DFT results

Fe3Co2PtNi6 in P3m1 by PBEsol → stiffness matrix element C13 126.5 GPa, stiffness matrix element C33 397.2 GPa, stiffness matrix element C44 37.74 GPa, largest atomic spin magnetic moment 2.659 Bohr magnetons, Poisson's ratio (Hill) 0.359
CaMgIrSn in Cmc2_1 by r²SCAN → unscreened free-carrier plasma energy ħω_p 3.83 eV, lowest bare plasma energy over all polarisations 1.64 eV, lowest bulk plasmon energy 13.33 eV, plasmonic quality factor −ε_1/ε_2 at 633 nm 0.26, absorptance averaged over the solar spectrum in the opaque limit 44 %, visible light transmittance of a 10 nm film 40 %